Computed values

HSE run on monoclinic Zr2TiC2 (C2/m, #12) (remark: doubtful: it includes the strain energy of another functional's geometry) finished: formation energy = -0.9 eV per atom